First-principles data

Q: What does r2SCAN give for La$_{3}$Pd$_{3}$Ge in Imm2, no. 44?
A: The reflectance (450 nm) is 46 %, the reflectance (550 nm) is 51 %, the reflectance (633 nm) is 57 % and the reflectance (650 nm) is 58 %.

Q: What does r2SCAN give for LaIr4Se8 in R-3m?
A: The reflectance (450 nm) is 39 %, the reflectance (550 nm) is 38 %, the reflectance (633 nm) is 37 % and the reflectance (650 nm) is 37 %.

Q: What does r2SCAN give for NbCoRuGa in F-43m?
A: The reflectance (450 nm) is 56 %, the reflectance (550 nm) is 51 %, the reflectance (633 nm) is 47 % and the reflectance (650 nm) is 47 %.

Q: What does r2SCAN give for Mg$_{5}$Rh$_{2}$Au in Pbam, no. 55?
A: The reflectance (450 nm) is 53 %, the reflectance (550 nm) is 53 %, the reflectance (633 nm) is 53 % and the reflectance (650 nm) is 54 %.

Task: estimate the r2SCAN+rVV10 result for AuSn$_{3}$As in C2/m, no. 12.
Answer: reflectance (450 nm) 51 %, reflectance (550 nm) 53 %, reflectance (633 nm) 54 % and reflectance (650 nm) 55 %

Task: estimate the r2SCAN+rVV10 result for InTeS$_{2}$ in R$\bar{3}$m, no. 166.
Answer: reflectance (450 nm) 24 %, reflectance (550 nm) 28 %, reflectance (633 nm) 45 % and reflectance (650 nm) 48 %

Q: What does r2SCAN give for FeNi in C2/m, no. 12?
A: The reflectance (450 nm) is 57 %, the reflectance (550 nm) is 60 %, the reflectance (633 nm) is 64 % and the reflectance (650 nm) is 64 %.

Q: What does r2SCAN give for antiperovskite Ni$_{3}$PdN?
A: The reflectance (450 nm) is 38 %, the reflectance (550 nm) is 44 %, the reflectance (633 nm) is 55 % and the reflectance (650 nm) is 57 %.